{"compound": "Sr3Cu2Si3", "space_group": "Cmcm", "method": "r2SCAN", "electric field gradient (EFG) Vzz at copper nuclei [×10²¹ V/m²]": 7.47, "asymmetry parameter of the electric field gradient at Cu": 0.43, "abs(CQ) for Cu [MHz]": 39.7, "highest pure quadrupole resonance frequency of copper [MHz]": 20.5}
{"compound": "SnNbF6", "space_group": "C2/m", "method": "r2SCAN", "electric field gradient (EFG) Vzz at tin nuclei [×10²¹ V/m²]": -1.90, "asymmetry parameter of the electric field gradient at Sn": 0.15, "electric field gradient (EFG) Vzz at niobium nuclei [×10²¹ V/m²]": -12.2, "asymmetry parameter of the electric field gradient at Nb": 0.66, "abs(CQ) for Nb [MHz]": 94.4, "highest pure quadrupole resonance frequency of niobium [MHz]": 15.2}